{"compound": "Al2VO5", "space_group": "Cmcm", "system": "start: HSE06", "method": "spin-polarised G₀W₀@HSE06", "height of the lowest empty d state above the conduction band bottom from one-shot GW on top of HSE06 [eV]": 0.00}
{"compound": "NiAsO3", "space_group": "R3", "system": "start: HSE06", "method": "spin-polarised G₀W₀@HSE06", "height of the lowest empty d state above the conduction band bottom from one-shot GW on top of HSE06 [eV]": 0.53}